{"compound": "Cs2H6IrLi", "space_group": "Fm-3m", "method": "DFT-r2SCAN", "cell volume V [Å³]": 630.4, "number of atoms in the cell": 40}
{"compound": "NbZrSe2Te2", "space_group": "C2/m", "method": "r²SCAN+D3(BJ)", "cell volume V [Å³]": 314.7, "number of formula units Z": 2}
{"compound": "Bi3FeO6", "space_group": "Cmc2_1", "method": "r²SCAN+U", "cell volume V (40 atoms) [Å³]": 617.2}
{"compound": "Al2Mg2Zn3", "space_group": "C2/m", "method": "SevenNet-l3i5 (machine-learned potential)", "remark": "doubtful: it relaxed to a cell whose proportions differ from the given one's by over 8%", "cell volume V [Å³]": 244.2, "number of formula units Z": 2, "volume per atom [Å³]": 17.44}
{"compound": "CoGa8Zr2", "space_group": "P4/mmm", "method": "DFT-r2SCAN", "cell volume V [Å³]": 179.1, "number of atoms in the cell": 11}
{"compound": "L10 AuCu", "space_group": "P4/mmm", "method": "DFT-PBE", "cell volume V (Z = 1) [Å³]": 30.00}
{"compound": "Cu2O3", "space_group": "Fdd2", "method": "MACE-MPA-0+D3(BJ) (machine-learned potential)", "cell volume V [Å³]": 407.8, "number of formula units Z": 8}
{"compound": "scandium trifluoride", "space_group": "R-3c", "method": "DFT-r2SCAN", "cell volume V (hexagonal axes) [Å³]": 384.2, "number of atoms in the cell": 24}
{"compound": "AgCu2Ni", "space_group": "P4mm", "method": "DFT-r2SCAN", "cell volume V [Å³]": 50.44, "number of atoms in the cell": 4}
{"compound": "CNNaO", "space_group": "R3m", "method": "DFT-r2SCAN", "cell volume V (hexagonal axes) [Å³]": 165.5, "number of formula units Z": 3}
{"compound": "theta-CuGa2", "space_group": "P4/mmm", "method": "DFT-r2SCAN", "cell volume V (3 atoms) [Å³]": 45.54}
{"compound": "PtS6TiV", "space_group": "Cm", "method": "rev-vdW-DF2", "cell volume V [Å³]": 331.5, "number of atoms in the cell": 18}
{"compound": "Os3Ta", "space_group": "Pm-3m", "method": "vdW-DF-cx", "cell volume V (4 atoms) [Å³]": 59.51}
{"compound": "HfSSe", "space_group": "P3m1", "method": "rev-vdW-DF2", "cell volume V [Å³]": 70.55, "number of formula units Z": 1}
{"compound": "Ba3P4Ru2", "space_group": "I4/mmm", "method": "DFT-r2SCAN", "cell volume V [Å³]": 511.9, "number of atoms in the cell": 18}
{"compound": "O8Ti3Zn2", "space_group": "P6_3mc", "method": "DFT-r2SCAN", "cell volume V [Å³]": 283.1, "number of formula units Z": 2}
{"compound": "Cl6K2Si", "space_group": "Fm-3m", "method": "N12", "cell volume V [Å³]": 917.5, "number of atoms in the cell": 36}
{"compound": "rock-salt tin monotelluride", "method": "r²SCAN+rVV10", "cell volume V [Å³]": 255.3, "number of atoms in the cell": 8}
{"compound": "LuAg3Br6", "space_group": "P2/m", "method": "r²SCAN+rVV10", "cell volume V [Å³]": 2208, "number of atoms in the cell": 80}
{"compound": "MnO6RuSr2", "space_group": "I4/m", "method": "DFT-r2SCAN", "remark": "not the ground state; doubtful: the run may have ended in a false, metastable or unconverged electronic or spin state", "cell volume V (Z = 2) [Å³]": 232.1}
{"compound": "Ga8Ni4Sc", "space_group": "I4/mmm", "method": "DFT-r2SCAN", "cell volume V [Å³]": 359.1, "number of atoms in the cell": 26}
{"compound": "ZnPt(CN)4", "space_group": "I4/mmm", "method": "DFT-r2SCAN", "cell volume V [Å³]": 360.4, "number of atoms in the cell": 20}
{"compound": "LaCo8P5", "space_group": "Pmmn", "method": "DFT-r2SCAN", "cell volume V (28 atoms) [Å³]": 343.0, "volume per atom [Å³]": 12.25}
{"compound": "CrMn6Nb4V", "space_group": "I4/mmm", "method": "DFT-r2SCAN", "cell volume V (24 atoms) [Å³]": 318.0}
{"compound": "AgAl3CoNi", "space_group": "I4/mmm", "method": "vdW-DF3-opt1", "cell volume V [Å³]": 312.6, "number of formula units Z": 4}
{"compound": "Al2MnTe6Tl3", "space_group": "C2/m", "method": "r²SCAN+rVV10", "cell volume V [Å³]": 690.5, "number of formula units Z": 2}
{"compound": "rock-salt titanium mononitride", "method": "DFT-PBEsol", "cell volume V [Å³]": 74.30, "number of formula units Z": 4, "volume per atom [Å³]": 9.287}
{"compound": "MoN4Nb2Ti", "space_group": "P-6m2", "method": "DFT-r2SCAN", "cell volume V (Z = 1) [Å³]": 83.04}
{"compound": "antifluorite lithia", "method": "DFT-HSE06", "cell volume V [Å³]": 95.25, "number of formula units Z": 4, "volume per atom [Å³]": 7.937}
{"compound": "sulvanite-type copper tantalum selenide", "method": "DFT-r2SCAN", "cell volume V (Z = 1) [Å³]": 181.8}
{"compound": "AuIrTi4", "space_group": "P4/mmm", "method": "DFT-PBEsol", "cell volume V (Z = 1) [Å³]": 94.48}
{"compound": "elpasolite Cs2NaYF6", "space_group": "Fm-3m", "method": "revPBE", "cell volume V (40 atoms) [Å³]": 830.5}